Task: estimate the PET-OMAD-S (machine-learned potential) result for monoclinic Lu4SnTe4 (C2/m).
Answer: unit cell volume (18 atoms) 545.9 Å³ and volume per atom 30.33 Å³

Task: estimate the r2SCAN result for Hf3Zr (P-6m2).
Answer: unit cell volume 90.56 Å³, number of atoms in the cell 4 and volume per atom 22.64 Å³

Q: What does PBE give for InAl2NAs2 (Imm2)?
A: The volume of the unit cell (Z = 2) is 242.8 Å³ and the volume per atom is 20.23 Å³.

Q: What does LDA give for Pt4AgZnIn2 (P4/mmm)?
A: The cell volume is 124.4 Å³ and the number of atoms in the cell is 8.

Q: What does PBEsol give for monoclinic Y6P2As3Sb (C2/m)?
A: The cell volume V (Z = 2) is 574.7 Å³ and the volume per atom is 23.94 Å³.

Q: What does PBE give for trigonal TiO2 (titanium dioxide) (P3_221)?
A: The unit cell volume is 181.9 Å³ and the number of atoms in the cell is 9.

Task: estimate the HSE06 result for rhombohedral NaZn4P3 (R-3m).
Answer: cell volume V (hexagonal axes) 451.4 Å³, number of atoms in the cell 24 and volume per atom 18.81 Å³

Q: What does MACE-MPA-0 (machine-learned potential) give for orthorhombic Li5AgCu4 (Cmmm)?
A: The cell volume is 285.5 Å³, the number of formula units Z is 2 and the volume per atom is 14.27 Å³.

Q: What does r2SCAN give for CuCr4VOS7 (R3m)?
A: The conventional cell volume (hexagonal axes) is 729.1 Å³ and the number of atoms in the cell is 42.

Q: What does r²SCAN+U give for monoclinic Rb2KNpCl6 (P2_1/c)?
A: The unit-cell volume (20 atoms) is 685.0 Å³ and the volume per atom is 34.25 Å³.

Q: What does r2SCAN give for cubic CaY2O4 (Fd-3m)?
A: The cell volume (Z = 8) is 884.8 Å³.

Q: What does r2SCAN give for orthorhombic K2CuTaS4 (Fddd)?
A: The unit cell volume (Z = 8) is 1702 Å³.

Q: What does r2SCAN give for triclinic Ba3La2Sb4 (P-1)?
A: The unit-cell volume (36 atoms) is 1376 Å³.

Task: estimate the r²SCAN+U result for trigonal Cu2Co5O8 (P-3m1).
Answer: conventional cell volume (Z = 1) 155.1 Å³ and volume per atom 10.34 Å³

Q: What does r²SCAN+U give for triclinic MnFeSnSb2(PO4)6 (P1)?
A: The cell volume (Z = 1) is 449.4 Å³.

Task: estimate the r2SCAN result for Mo3ZnSi5 (P3221).
Answer: unit cell volume (Z = 3) 366.1 Å³ and volume per atom 13.56 Å³

Q: What does PBEsol give for MAX-phase V2GaN?
A: The cell volume V is 91.04 Å³, the number of formula units Z is 2 and the volume per atom is 11.38 Å³.

Q: What does PET-OMat-S (machine-learned potential) give for Zr6IrBiSb (P-62c)?
A: The unit-cell volume is 403.7 Å³ and the number of formula units Z is 2.

Task: estimate the optB88-vdW result for cubic ZnN (F-43m).
Answer: cell volume 96.64 Å³ and number of formula units Z 4

Task: estimate the PBE result for ZrTiCo4 (R-3m).
Answer: unit cell volume (hexagonal axes, 36 atoms) 466.2 Å³

Q: What does PBE give for orthorhombic PrNiGe (Pnma)?
A: The cell volume is 234.4 Å³ and the number of atoms in the cell is 12.

Task: estimate the PBEsol result for Ti3Sn (Pm-3m).
Answer: conventional cell volume (4 atoms) 69.58 Å³

Task: estimate the EAM (force field) result for Fe4Co4Pt (Imm2).
Answer: cell volume V 206.7 Å³, number of atoms in the cell 18 and volume per atom 11.48 Å³

Q: What does vdW-DF3-opt1 give for monoclinic Cs2Sr4BiSbO10 (C2/m)?
A: The unit cell volume (Z = 2) is 609.9 Å³ and the volume per atom is 16.94 Å³.